First-principles data

According to HSE06+SOC, holes in the valence band of CaP in P-62m has a Seebeck coefficient at 600 K (doping 1e+18 per cm³) of 555 μV/K, a Seebeck coefficient at 600 K (doping 1e+19 per cm³) of 358 μV/K, a Seebeck coefficient at 600 K (doping 1e+20 per cm³) of 177 μV/K and a Seebeck coefficient at 600 K (doping 1e+21 per cm³) of 54 μV/K.
According to r2SCAN+U+SOC, mobile electrons in NiCs2F6 in Fm-3m (remark: The electrons are so heavy that they may hop rather than move in bands, which the calculation assumes) has a Seebeck coefficient at 300 K (doping 1e+18 per cm³) of -778 μV/K, a Seebeck coefficient at 300 K (doping 1e+19 per cm³) of -580 μV/K, a Seebeck coefficient at 300 K (doping 1e+20 per cm³) of -381 μV/K and a Seebeck coefficient at 300 K (doping 1e+21 per cm³) of -185 μV/K.
At the r2SCAN+D4 level, VNb2Se8S in P21/m shows a net moment of 0.00 μB per atom.
According to r²SCAN, Pd2Sr3P3 in Cmcm has a states at the Fermi level per eV per atom of its element (Sr 4d) of 0.17, a states at the Fermi level per eV per atom of its element (Pd 4d) of 0.30 and a states at the Fermi level per eV per atom of its element (P 3p) of 0.41.